Simulation summary

## CaCdO2 (P4/mmm)
LDA results
volume: 12.8 Å³ per atom

## Sr2FeRuO6 (Fm-3m)
HSE results
calculated band gap: 2.31 eV

## W2Re10C7 (R-3m)
r²SCAN results
magnetic moment: 0.00 μB per atom

## Ca2Ir4ZnGa3 (P-4m2)
r²SCAN results
mean Bader charge (Ca): 1.46 e
mean Bader charge (Ir): -1.18 e
mean Bader charge (Zn): 0.35 e
mean Bader charge (Ga): 0.48 e